First-principles data

Task: estimate the r2SCAN result for Zr4RuCu [Cmmm].
Answer: ε2 at 0.5 eV excluding the intraband (Drude) term 64, ε2 at 0.75 eV excluding the intraband (Drude) term 57, ε2 at 1 eV excluding the intraband (Drude) term 47, ε2 at 1.25 eV excluding the intraband (Drude) term 47, ε2 at 1.5 eV excluding the intraband (Drude) term 35 and ε2 at 2 eV excluding the intraband (Drude) term 26

Q: What does r2SCAN give for Ca2Ni2Zn3 [C2/m]?
A: The elastic stiffness constant C46 is 5.2 GPa.

Task: estimate the PBEsol result for rhombohedral InS3Sc [No. 161].
Answer: minimum optical phonon frequency ω_min at the Γ point (imaginary modes negative) 76.13 cm⁻¹, direction-averaged optical dielectric constant 9.060, isotropically averaged refractive index n(λ → ∞) 3.010 and double refraction (ne − no) -0.022

Q: What does r2SCAN+D3(BJ)-ATM give for a two-dimensional crystal of trigonal GaInSSe [No. 156] (4-layer-thick film) (remark: doubtful)?
A: The E_vac − E_CBM is 4.50 eV.

Task: estimate the HSE06 + spin-orbit coupling result for monoclinic CuScSe3Sr [No. 11].
Answer: Seebeck coefficient at zero doping and 600 K with 1/τ(E) ∝ DOS(E) -604 μV/K and Seebeck coefficient at zero doping and 900 K with 1/τ(E) ∝ DOS(E) -492 μV/K

Task: estimate the r2SCAN result for orthorhombic BC2F2LiO4 [No. 63].
Answer: minimum carbon–oxygen bond distance d_min 1.21 Å, minimum boron–fluorine bond distance d_min 1.37 Å and minimum lithium–fluorine bond distance d_min 2.01 Å

Task: estimate the r2SCAN result for the (110) surface of Ag2CdSiO4 [I-4] (ending in half a plane of AgCd over O).
Answer: mean tensile surface stress (τ11 + τ22)/2 1.1 N/m

Task: estimate the HSE06 result for zinc substituting for aluminum in wurtzite AlN [No. 186] (remark: further charges may be stable).
Answer: PL band width W(300 K) for electron capture by the 0 state 0.54 eV

Q: What does r2SCAN give for the (001) facet of tetragonal Al2CoMn [No. 123] (terminated by 2 Al, with MnCo beneath)?
A: The work function is 3.39 eV.

Q: What does r2SCAN+rVV10 give for Fd-3m YNi2(110) on Pm-3m SrTiO3(110) (remark: this method failed a lab check: work of separation)?
A: The work of interfacial separation is 2.17 J/m2.

Task: estimate the HSE06 result for rhombohedral FLuS [No. 166].
Answer: theoretical band gap 3.37 eV

Q: What does r2SCAN give for non-crystalline Zr13.8Al8.9Hf8.9Y3.9O64.5 (remark: a learned potential made the glass)?
A: The εs is 21.007.